CuZn2AlTe4 (I-42m), at 300 K
functional: r2SCAN+rVV10
ω at 50% κ_ph accumulation: 33 cm^-1
ω at 90% κ_ph accumulation: 72 cm^-1

PtInF6 (P-1), at 300 K
functional: r²SCAN
ω at 50% κ_ph accumulation: 51 cm^-1
ω at 90% κ_ph accumulation: 122 cm^-1

Bi2Ga2Al2O9 (Pbam), at 600 K
functional: r²SCAN
ω at 50% κ_ph accumulation: 47 cm^-1
ω at 90% κ_ph accumulation: 229 cm^-1

spinel Co3O4, at 300 K
functional: r2SCAN+U
ω at 50% κ_ph accumulation: 99 cm^-1
ω at 90% κ_ph accumulation: 260 cm^-1

PbMnO(BO3) (Pnma), at 600 K
functional: r2SCAN+U
ω at 50% κ_ph accumulation: 43 cm^-1
ω at 90% κ_ph accumulation: 282 cm^-1

IrS2 (Pnma), at 600 K
functional: r²SCAN
ω at 50% κ_ph accumulation: 79 cm^-1
ω at 90% κ_ph accumulation: 143 cm^-1

Zn2SeS (R3m), at 300 K
functional: r²SCAN
ω at 50% κ_ph accumulation: 43 cm^-1
ω at 90% κ_ph accumulation: 90 cm^-1

gamma-PdCl2 (P21/c), at 600 K
functional: r2SCAN+rVV10
ω at 50% κ_ph accumulation: 59 cm^-1
ω at 90% κ_ph accumulation: 150 cm^-1